- trigonal Ga$_{2}$Co$_{3}$Zr [P$\bar{3}$m1]: r²SCAN volume of the unit cell (12 atoms) 158.8 Å³